DFT results

With r2SCAN, we obtain for Y6PtSn2 in P-62m a states at Fermi level with spin-orbit coupling of 0.61 per eV per atom.

Calculations on W2OsB2 in Pnnm with r2SCAN yield a states at Fermi level with spin-orbit coupling of 0.48 per eV per atom and a cohesive energy with spin-orbit coupling of 7.33 eV/atom.